Calculated properties

Q: What does r²SCAN with HSE06 band edges give for a vacancy on the Fe sublattice (V_Fe) in FeSbS (P2_1/c) (in the growth that favours it most) (remark: further charges may be stable)?
A: The formation energy E_f of the defect with charge +2 for a Fermi level at the top of the valence band is 1.39 eV, the formation energy E_f of the defect with charge +1 for a Fermi level at the top of the valence band is 0.98 eV, the formation energy E_f of the defect with charge 0 for a Fermi level at the top of the valence band is 1.71 eV, the formation energy E_f of the defect with charge -1 for a Fermi level at the top of the valence band is 2.51 eV and the formation energy E_f of the defect with charge -2 for a Fermi level at the top of the valence band is 3.64 eV.

Q: What does HSE06+SOC give for holes in HgBeSe2 (I-42d)?
A: The maximum PF/τ at 300 K is 7.4 ×10¹⁰ W/(m K² s), the maximum PF/τ at 600 K is 24 ×10¹⁰ W/(m K² s) and the maximum PF/τ at 900 K is 42 ×10¹⁰ W/(m K² s).

Q: What does r²SCAN+rVV10 give for MgSi2Se5 (I-42d)?
A: The calculated bandgap is 2.84 eV.

Q: What does SevenNet-l3i5 (machine-learned potential) give for NiTa (P4/nmm)?
A: The elastic stiffness c44 is 67.71 GPa, the Poisson's ratio from the Hill-averaged bulk and shear moduli is 0.412, the speed of sound (longitudinal, polycrystalline) is 4.727 km/s, the v_t (polycrystal) is 1.829 km/s and the Debye temperature from elastic constants is 253.5 K.

Task: estimate the HLE17 result for NbRh (P2/m).
Answer: DOS within ~0.2 eV of E_F 0.991 states/eV per atom

Task: estimate the r²SCAN result for Nb6Si5 (Ibam).
Answer: real part of the relative permittivity at 633 nm 4.6 and imaginary dielectric function ε_2(633 nm) 19

Q: What does r²SCAN+rVV10 give for I4mm BaSrTi2O6(100) [perovskite (110)] on F-43m LuNiSb(110)?
A: The W_sep is 1.81 J m-2, the shortest film–substrate distance is 2.01 Å and the interface dipole is 0.13 eV.

Q: What does GGA-PBEsol give for RaPbSO6 (P312)?
A: The lowest Γ-point phonon frequency excluding acoustic modes (imaginary reported as negative) is 69.48 cm⁻¹, the ⟨ε_∞⟩ is 4.367 and the long-wavelength index of refraction (isotropic average) is 2.090.

Task: estimate the r²SCAN result for a-Mo–Si (51 at.% Mo and 49 at.% Si) (remark: a learned potential made the glass).
Answer: specific electrical resistance at 300 K (Kubo-Greenwood) 205 micro-ohm cm

Q: What does r²SCAN give for TiNb5Ru10B4 (P4/m)?
A: The average Bader volume of Ti is 8.8 Å^3, the average Bader volume of Nb is 12.8 Å^3, the average Bader volume of Ru is 16.0 Å^3 and the average Bader volume of B is 7.3 Å^3.

Q: What does r²SCAN give for BCN (Imm2)?
A: The crystallographic density D_x is 3.50 g cm⁻³ and the energy relative to competing phases is 151 meV per atom.
In the lab, BCN (hexagonal) shows a density of 2.257 g/cm³ (powder, X-ray density, sample 1 of 3, X-ray diffraction).

Q: What does DFT-LDA give for LaY2NC2 (P-3m1) (+1% biaxial strain in the (0001) plane)?
A: The V/N is 16.3 Å3/atom.

Q: What does PET-MAD-S 1.6+D3(BJ) (machine-learned potential) give for HfS2I2 (P-1) (remark: without LO-TO splitting)?
A: The top zone-centre optical mode is 533 cm⁻¹.

Q: What does r²SCAN+SOC give for high-temperature Ba3Y(BO3)3?
A: The VB spin splitting is 0.00 meV, the valence-band linear Rashba/Dresselhaus spin-splitting coefficient is 0.00 eV Å, the CB spin splitting is 0.00 meV and the k-linear conduction-band spin-splitting coefficient is 0.00 eV Å.

Task: estimate the HSE result for PtSe2 (P-3m1) (remark: it relaxed far from the starting structure).
Answer: calculated bandgap 1.47 eV
Experimentally, PtSe2 (1T, P-3m1) has a band gap of 0.62 eV (film, bilayer, scanning tunneling spectroscopy).

Task: estimate the r²SCAN result for VWAs4 (Cm).
Answer: T_C 114 K, mean-field transition temperature T_MF 154 K, Curie–Weiss θ 154 K and magnon bandwidth 170 meV